Computed values

QSGW with the vertex gives CsNO3 (R3m) a quasiparticle band gap from QSGW including vertex corrections of 7.99 eV and a vertex-corrected QSGW direct band gap of 7.99 eV.